Within DFT-r2SCAN, SrCa2YPt (P4/mmm) is found to have a nearest neighbours (Y–Pt) of 2.73 Å, a nearest neighbours (Ca–Pt) of 2.88 Å and a nearest neighbours (Sr–Ca) of 3.97 Å. ZnBaLiKF6 (F-43m) was studied in DFT-r2SCAN, where its nearest neighbours (Li–F) equals 2.01 Å, its nearest neighbours (Zn–F) equals 2.01 Å, its nearest neighbours (Ba–F) equals 2.84 Å and its nearest neighbours (K–F) equals 2.84 Å. Within DFT-r2SCAN, Zn5TiZr2 (I4/mmm) is found to have a nearest neighbours (Ti–Zn) of 2.65 Å, a nearest neighbours (Zn–Zn) of 2.65 Å and a nearest neighbours (Zr–Zn) of 2.85 Å. Within r2SCAN+U, WNi2MgO6 (R3) is found to have a nearest neighbours (W–O) of 1.87 Å, a nearest neighbours (Mg–O) of 2.01 Å and a nearest neighbours (Ni–O) of 2.01 Å. Within DFT-r2SCAN, KPuO11N3 (C2/c) is found to have a nearest neighbours (N–O) of 1.21 Å, a nearest neighbours (Pu–O) of 1.74 Å and a nearest neighbours (K–O) of 2.88 Å. Y2PS (R-3m) was studied in DFT-r2SCAN, where its nearest neighbours (Y–P) equals 2.77 Å and its nearest neighbours (Y–S) equals 2.84 Å. ThCuSnH (P-3m1) was studied in DFT-r2SCAN, where its nearest neighbours (Cu–H) equals 1.65 Å, its nearest neighbours (Th–H) equals 2.54 Å, its nearest neighbours (Cu–Sn) equals 2.55 Å and its nearest neighbours (Th–Sn) equals 3.20 Å. Within DFT-r2SCAN, VSc3O7 (C222_1) is found to have a nearest neighbours (V–O) of 1.73 Å and a nearest neighbours (Sc–O) of 2.04 Å.